Computed values

| compound | symmetry | method | result |
|---|---|---|---|
| K<sub>2</sub>Y(CO<sub>3</sub>)(PO<sub>4</sub>) | P2<sub>1</sub>/m, #11 | r2SCAN | unit cell volume (Z = 2) 399.4 Å³ |
| GaPaTe | I4/mmm, #139 | PBEsol | unit cell volume 288.2 Å³; number of formula units Z 4 |
| TiPdGe | Pnma, #62 | MACE-MPA-0 (machine-learned potential) | unit cell volume 188.6 Å³; number of formula units Z 4; volume per atom 15.72 Å³ |
| CsSnSb | C2/m | r2SCAN | unit cell volume (12 atoms) 503.5 Å³; volume per atom 41.96 Å³ |
| RbKPo | I-4m2, #119 | r2SCAN+D3(BJ)-ATM | unit cell volume 306.5 Å³; number of formula units Z 2 |
| lonsdaleite Ge | - | PBE | unit cell volume (4 atoms) 95.82 Å³ |
| Li2MgAl2Te5 | C2221 | r2SCAN | unit cell volume 1235 Å³; number of formula units Z 4 |
| alpha-cristobalite SiO<sub>2</sub> | - | non-SCC DFTB (tight binding) | unit cell volume 162.2 Å³; number of atoms in the cell 12 |
| Zn<sub>2</sub>GaSbN<sub>4</sub> | I-4, #82 | r2SCAN | unit cell volume (Z = 2) 199.8 Å³; volume per atom 12.49 Å³ |
| Ba<sub>3</sub>MgSi<sub>8</sub> | Cmmm, #65 | PBEsol | unit cell volume (Z = 2) 561.6 Å³ |
| Nb | - | PBE | unit cell volume 36.12 Å³; number of atoms in the cell 2 |
| Na<sub>2</sub>CaTi<sub>3</sub>W<sub>3</sub>FeCo<sub>5</sub>As<sub>9</sub> | P31m, #157 | r2SCAN | unit cell volume 414.0 Å³; number of formula units Z 1; volume per atom 17.25 Å³ |
| Hf<sub>2</sub>Ti<sub>3</sub>N<sub>5</sub> | R-3m, #166 | PBEsol | unit cell volume (hexagonal axes) 304.3 Å³; number of formula units Z 3 |
| Be<sub>2</sub>Co<sub>4</sub>GaGe | R-3m, #166 | PET-OMat-S (machine-learned potential) | unit cell volume (hexagonal axes) 249.2 Å³; number of formula units Z 3 |
| CaMg<sub>2</sub>PAs | P3m1, #156 | PBEsol | unit cell volume 110.0 Å³; number of atoms in the cell 5; volume per atom 22.00 Å³ |
| Ru<sub>2</sub>GaAl | Fm-3m, #225 | SCAN | unit cell volume 210.1 Å³; number of formula units Z 4; volume per atom 13.13 Å³ |